Calculated properties

crystal; symmetry; case; experiment; functional; remark; result
LaCu2AsP; No. 107; -; -; DFT (PBEsol); -; "lowest optical-branch frequency at the BZ center (negative for an imaginary mode) 83.75 cm-1; basal-plane resistivity due to electron-phonon scattering at 300 K 39.42 uOhm cm; phonon-limited resistivity along the c axis at 300 K 17.75 uOhm cm; electron-phonon coupling strength λ 0.449; electron mean free path (EMFP) at 300 K 6.310 nm"
ordered AlP0.25As0.75; No. 160; -; -; PET-OMAD-S (machine-learned potential); -; bulk modulus B_0 71 GPa
CdGa2Cl8; C2/m; -; -; r²SCAN+rVV10 shifted to the HSE06 gap; -; "refractive index n (λ → ∞) 1.75; ε_inf 3.06; refractive index at 589 nm 1.78; birefringence in the long-wavelength limit 0.059; birefringence Δn at 589 nm 0.063; Abbe no. 40"
Eu3Fe5O12; No. 230; -; -; HSE06 hybrid DFT; -; "m_spin(Eu) 5.92 μ_B; m_spin(Fe) 4.03 μ_B"
Ti2Bi; No. 63; -; -; r2SCAN meta-GGA; -; "V_zz(Bi) -7.80 ×10²¹ V/m²; η of the EFG at Bi 0.49; magnitude of C_Q(Bi) 79.6 MHz; highest ν_NQR(Bi) 13.0 MHz"
ordered SrSe0.5S0.5; No. 123; free holes; -; r²SCAN+SOC; -; "thermoelectric power at 900 K and a carrier density of 1e+18 cm⁻³ 688 μV/K; thermoelectric power at 900 K and a carrier density of 1e+19 cm⁻³ 490 μV/K; thermoelectric power at 900 K and a carrier density of 1e+20 cm⁻³ 298 μV/K; thermoelectric power at 900 K and a carrier density of 1e+21 cm⁻³ 145 μV/K"
SrCa5S6; No. 12; Sr self-interstitial (Sr_i); -; r²SCAN with HSE06 band edges; further charges may be stable; "(2+/+) defect level above the top of the valence band 3.23 eV; (2+/+) defect level below the bottom of the conduction band 0.19 eV; (+/0) defect level above the top of the valence band 3.37 eV; donor ionization energy (+/0) 0.06 eV"
CaY7N8; No. 225; spin-orbit: if heavy; -; r²SCAN with the coupling to phonons; -; Sommerfeld coefficient γ (r2SCAN, SOC-corrected where applicable) 17.18 mJ/(mol K²)
Ag14AuBi; No. 38; -; -; r2SCAN meta-GGA; -; enthalpy of formation 0.03 eV/atom
Sc2SbTe; No. 123; -; -; r²SCAN+rVV10; -; "reflectance at 450 nm 36 %; reflectance at 550 nm 34 %; reflectance at 633 nm 34 %; reflectance at 650 nm 34 %"
Ti2AlN(0001) (P6_3/mmc) on top of SrO2(001) (I4/mmm); -; -; -; r²SCAN+rVV10; -; "shortest interatomic distance across the interface 1.86 Å; interfacial dipole 1.62 eV"
CaIn2Sn2; Cmcm; -; -; r2SCAN meta-GGA; -; "calcium 3d density of states at the Fermi energy per eV per calcium atom 0.37; indium 5s density of states at the Fermi energy per eV per indium atom 0.16; indium 5p density of states at the Fermi energy per eV per indium atom 0.31; tin 5s density of states at the Fermi energy per eV per tin atom 0.081; tin 5p density of states at the Fermi energy per eV per tin atom 0.54"
SrVRuAs2; No. 119; -; -; r2SCAN meta-GGA; -; volume 20.3 Å3/atom
amorphous La2Si2O7; -; interstitial N, mean over sites; -; HSE06 hybrid DFT; "this method missed its lab check; a learned potential made the glass"; "vertical charge transition level above the VBM, charge -1 to 0 1.35 eV; vertical (Franck–Condon) -1 → 0 transition level below the CBM 4.48 eV; vertical charge transition level above the VBM, charge -2 to -1 1.04 eV; vertical (Franck–Condon) -2 → -1 transition level below the CBM 4.86 eV; vertical charge transition level above the VBM, charge -2 to -3 4.45 eV; vertical (Franck–Condon) -2 → -3 transition level below the CBM 1.38 eV"
PdCoO2(0001) (R-3m) on top of SrCO3(100) (Pnma); -; -; -; r²SCAN+rVV10; -; "shortest interatomic distance across the interface 2.15 Å; interfacial dipole 0.76 eV"
Ag2CdGeO4; I-4; -; -; HSE06 hybrid DFT; -; "calculated E_g^dir 1.58 eV; calculated energy gap including spin-orbit interaction 0.83 eV; calculated smallest direct gap including spin–orbit coupling (SOC) 1.55 eV"
NaSc2PaS6; No. 146; -; -; r²SCAN+SOC; -; "spin-orbit-induced spin splitting in the valence band 18 meV; coefficient α of the SOC-induced valence-band spin splitting 0.22 eV Å; energy separation of the spin-split conduction bands 69 meV"
RbLiTlCl3; P21/m; -; -; r²SCAN+rVV10; -; "V_zz(Rb) -2.21 ×10²¹ V/m²; η of the EFG at Rb 0.40; magnitude of C_Q(Rb) 7.12 MHz; highest ν_NQR(Rb) 3.65 MHz; V_zz(Li) 0.068 ×10²¹ V/m²; η of the EFG at Li 0.70"
MgNiPt2O6; No. 65; -; -; r²SCAN+SOC; -; electronic band gap at the r2SCAN+SOC level 0.87 eV
Ni3Ag; No. 221; -; -; DFT (PBEsol); -; enthalpy of formation 0.22 eV/atom
ordered InP0.2As0.8; No. 44; -; InP0.2As0.8 (alloy, F-43m): thermal conductivity 0.15 W/(cm K), or 15 W/(m K) (polycrystal, 300 K, melt-grown); PET-MAD-S 1.6 (machine-learned potential); -; "lowest optical-branch frequency at the BZ center (negative for an imaginary mode) 44.06 cm-1; mean phonon thermal conductivity κ_ph at a temperature of 300 K 21.50 W/(m K); lattice thermal conductivity (κ_xx + κ_yy + κ_zz)/3 at 300 K with one isotope per element 21.53 W/(m K)"
α-PbO2-type GeO2; -; vacant O site (VO); -; r²SCAN with HSE06 band edges; further charges may be stable; "(2+/0) defect level above the top of the valence band 2.79 eV; (2+/0) defect level below the bottom of the conduction band 1.19 eV"
NaTlTcCl6; No. 163; -; -; r²SCAN+rVV10; -; "V_zz(Tc) -0.10 ×10²¹ V/m²; η of the EFG at Tc 0.49; magnitude of C_Q(Tc) 0.311 MHz; highest ν_NQR(Tc) 0.051 MHz; V_zz(Cl) 15.4 ×10²¹ V/m²; η of the EFG at Cl 0.17"
ordered RhAsSe0.75S0.25; No. 8; -; -; DFT (PBEsol); -; volume 17.5 Å3/atom